Computed values

monoclinic GaTe (space group C2/m)
functional: vdW-DF3-opt2
exfoliation energy: 17.2 meV/Å^2
depth of the highest occupied state below the vacuum level in an isolated layer: 5.205 eV
areal magnetization of an isolated monolayer: 0 μB per nm²
calculated difference between the minimum direct gap and the fundamental band gap of the freestanding monolayer: 0.00 eV
calculated Eg(monolayer) − Eg(bulk): 0.75 eV

Ca2 Cu1 La2 O12 Ti3 (space group P4/mmm)
functional: r²SCAN+U
La quadrupolar coupling constant CQ (absolute value): 11.3 MHz
maximum lanthanum nuclear quadrupole resonance (NQR) frequency: 2.42 MHz
Cu-site Vzz: -10.8 ×10²¹ V/m²
quadrupole asymmetry parameter for copper: 0.00
Cu quadrupolar coupling constant CQ (absolute value): 57.5 MHz
maximum copper nuclear quadrupole resonance (NQR) frequency: 28.7 MHz